Computed values

Formula & Space group & Theory & Remark & Result \\
\hline
Fe$_{3}$Mn & #10 & PBEsol & - & average volume per atom 11 A^3/atom \\
BaLa5S8 & I-4 & r2SCAN & - & average volume per atom 25 A^3/atom \\
CaFeV(P2O7)2 & P1 & r²SCAN+U & - & bulk modulus K 59 GPa \\
ScCo2BSi & I4mm & SevenNet-l3i5 (machine-learned potential) & without LO-TO splitting & highest-frequency Γ mode without LO–TO splitting 549 cm-1 \\